Calculated properties

Crystal	Space group	Functional	Result
Au$_3$Mg$_2$Zn$_2$	No. 65	DFT-r2SCAN	density of states at the Fermi level with spin-orbit coupling 0.25 per eV per atom
ThCoSiC	P4/nmm	DFT-r2SCAN	density of states at the Fermi level with spin-orbit coupling 0.42 per eV per atom
WNi2RhPt2	Pmc21	DFT-r2SCAN	density of states at the Fermi level with spin-orbit coupling 0.83 per eV per atom; SOC-corrected cohesive energy 5.51 eV atom⁻¹
Al$_3$Mg$_2$Pt$_2$	No. 12	DFT-r2SCAN	density of states at the Fermi level with spin-orbit coupling 0.24 per eV per atom; SOC-corrected cohesive energy 4.32 eV atom⁻¹
Ir$_2$La$_6$Rh	No. 15	DFT-r2SCAN	density of states at the Fermi level with spin-orbit coupling 0.75 per eV per atom; SOC-corrected cohesive energy 5.19 eV atom⁻¹
AlAu$_4$Cu	No. 65	DFT-r2SCAN	density of states at the Fermi level with spin-orbit coupling 0.31 per eV per atom
As$_3$NSn$_2$Zn$_2$	No. 5	DFT-r2SCAN	density of states at the Fermi level with spin-orbit coupling 0.00 per eV per atom
LuRe$_2$	No. 194	DFT-r2SCAN	density of states at the Fermi level with spin-orbit coupling 0.63 per eV per atom
Ag$_3$Au$_{12}$Sn	No. 123	DFT-r2SCAN	density of states at the Fermi level with spin-orbit coupling 0.31 per eV per atom
Ge$_2$MoPt$_2$Si	No. 26	DFT-r2SCAN	density of states at the Fermi level with spin-orbit coupling 0.21 per eV per atom
CeN$_8$Na$_4$Np$_3$	No. 166	DFT-r2SCAN	density of states at the Fermi level with spin-orbit coupling 0.27 per eV per atom
GaIr$_2$PdSc$_4$	No. 166	DFT-r2SCAN	density of states at the Fermi level with spin-orbit coupling 0.54 per eV per atom
CuSb$_2$Yb	No. 129	DFT-r2SCAN	density of states at the Fermi level with spin-orbit coupling 1.05 per eV per atom
quaternary Heusler CoMnNiSn	No. 216	DFT-r2SCAN	density of states at the Fermi level with spin-orbit coupling 0.23 per eV per atom
Hf$_6$N	No. 162	DFT-r2SCAN	density of states at the Fermi level with spin-orbit coupling 0.66 per eV per atom; SOC-corrected cohesive energy 6.45 eV atom⁻¹
Ir$_2$Sn$_3$	No. 194	DFT-r2SCAN	density of states at the Fermi level with spin-orbit coupling 0.35 per eV per atom
Co$_3$TaTi$_2$	No. 74	DFT-r2SCAN	density of states at the Fermi level with spin-orbit coupling 0.61 per eV per atom; SOC-corrected cohesive energy 5.45 eV atom⁻¹
Mo$_3$Se$_3$Tl	No. 176	DFT-r2SCAN	density of states at the Fermi level with spin-orbit coupling 0.017 per eV per atom
MgAuAs	P63/mmc	DFT-r2SCAN	density of states at the Fermi level with spin-orbit coupling 0.10 per eV per atom
Ag$_5$Au$_6$Pd	No. 12	DFT-r2SCAN	density of states at the Fermi level with spin-orbit coupling 0.26 per eV per atom
La8NiIr5	I-4	DFT-r2SCAN	density of states at the Fermi level with spin-orbit coupling 0.50 per eV per atom; SOC-corrected cohesive energy 5.46 eV atom⁻¹
Ge$_3$NiPt$_2$	No. 12	DFT-r2SCAN	density of states at the Fermi level with spin-orbit coupling 0.39 per eV per atom
AlMg$_2$Pt$_3$	No. 164	DFT-r2SCAN	density of states at the Fermi level with spin-orbit coupling 0.38 per eV per atom; SOC-corrected cohesive energy 4.66 eV atom⁻¹
Ag$_4$F$_{10}$Pu	No. 87	DFT-r2SCAN	density of states at the Fermi level with spin-orbit coupling 0.66 per eV per atom